Computed values

Crystal	Space group	Theory	Largest shear thickness coupling k2 [%]	Largest clamped film e31f [C/m²]	Largest harvesting figure [GPa]
ZnGaAlSe4	I-4	r2SCAN meta-GGA	0.2	0.10	0.12
V2MoSiO6	P1	r²SCAN+U and HSE06	4.6	1.01	9.1
CrW2Se2S4	R3m	PBEsol+U	1.5	0.52	0.73
LaInTe2	Amm2	r²SCAN+rVV10 and r²SCAN	8.0	1.33	4.6
BaCu(SeO3)2	Pmn2_1	r²SCAN and HSE06	2.8	0.31	1.2
SnV4O12	C2	r2SCAN meta-GGA	4.9	0.46	3.1
Sr2ScInS5	Cmc2_1	r2SCAN meta-GGA	1.4	0.08	0.05
Ba3GeO5	P-43m	r2SCAN meta-GGA	16.5	1.06	7.4
NiGeTaO6	P4_2nm	r²SCAN+U and HSE06	1.3	0.51	1.6
ZnGaPS	R3m	r2SCAN meta-GGA	0.0	0.04	0